DFT results

crystal; space group; method; remark; result
BaCaU2Pt4; P2/c; r2SCAN; -; "density 12.07 g/cm³; E_hull (compound itself excluded from the hull) 22 meV atom⁻¹; cohesive energy E_c 5.59 eV/atom; D(E_F) 0.87 per eV per atom"
NiF3; R-3; r²SCAN+U; -; "density 4.48 g/cm³; E_hull (compound itself excluded from the hull) -94 meV atom⁻¹"
Li6LaAs3; P2/c; r2SCAN; -; "density 3.71 g/cm³; cohesive energy E_c 3.18 eV/atom"
Ti3Rh5B2; P4/mbm; r2SCAN; -; "density 8.80 g/cm³; cohesive energy E_c 6.12 eV/atom; D(E_F) 0.523 per eV per atom"
CsNa2NbO4; I-42m; PBEsol; -; "density 3.936 g/cm³; mean nearest-neighbour distance 2.122 angstrom; a-axis length 5.993 angstrom; unit-cell edge length c 7.888 angstrom; avg. NN distance at the Nb site (4 neighbors) 1.856 angstrom"
ScHfTi2Sb2; I4mm; r2SCAN; -; "density 7.56 g/cm³; E_hull (compound itself excluded from the hull) 7 meV atom⁻¹; cohesive energy E_c 4.84 eV/atom; D(E_F) 0.46 per eV per atom"
YInSe3; R3m; r²SCAN+rVV10; -; "density 5.12 g/cm³; E_hull (compound itself excluded from the hull) 26 meV atom⁻¹; cohesive energy E_c 4.43 eV/atom"
amorphous Ta61Co22Al9Si8; -; r2SCAN; a learned potential made the glass; "density 13.436 g/cm³; average CN 12.417; mean nearest-neighbour bond distance 2.833 angstrom; formation energy -0.079 eV/atom"